BaAl2O4 (space group Ama2, #40) by r²SCAN shifted to the HSE06 gap => onset of direct absorption at 1 per μm 6.53 eV, calculated onset above band gap 0.96 eV, onset of direct absorption at 10 per μm 7.16 eV, direct absorption at 589 nm 0.00 per μm, efficiency of an ideal solar cell 0.5 μm thick by direct absorption 0.0 %